{"formula": "Rb₂NaCe₃S₆", "sg": "C2/m", "xc": "HSE06", "magnetic moment [μB per atom]": 0.25}
{"formula": "SrAu₂Zn₆", "sg": "P4/mmm", "xc": "r²SCAN", "unscreened plasma energy of free electrons [eV]": 7.08, "least unscreened plasma energy over polarisations [eV]": 5.42, "lowest plasmon [eV]": 10.30, "plasmonic quality −ε1/ε2 at 633 nm": 0.43, "sunlight absorbed by an opaque piece [%]": 23, "daylight through a 10 nm film [%]": 15}
{"formula": "BaSiSe₃", "sg": "C2/m", "xc": "AM05", "formation energy [eV per atom]": -1.21}
{"formula": "Hf₃V₂Se₁₀", "sg": "P-1", "case": "Bi incorporated on the Se sublattice (Bi(Se)) (site 4 of 5), on 1 of 20 sublattice sites", "xc": "rVV10", "remark": "doubtful: a label or description may not fit the structure that was computed", "mean distance from the doped site to its 3 nearest neighbours [Å]": 3.091}
{"formula": "HfNb₅Mo₆", "sg": "P4/mmm", "xc": "r²SCAN", "phonon-limited resistivity at 300 K [μΩ cm]": 19.0}
{"formula": "Ag₂Al₂TeS₃(001) surface", "sg": "C2", "case": "top layer S, then Al, from the bulk band edges", "xc": "r²SCAN", "surface electron affinity [eV]": 4.17}
{"formula": "TaNb5Ir2", "sg": "P-4m2", "xc": "HSE06", "calculated band gap [eV]": 0.00}
{"formula": "α-Al₂O₃", "sg": "R-3c", "case": "Ge–N defect pair (Ge(Al)–N(O))", "xc": "r²SCAN", "transition level above valence band (+2/+1) [eV]": -0.19, "transition level above valence band (+1/0) [eV]": 1.26, "transition level above valence band (0/-2) [eV]": 5.65}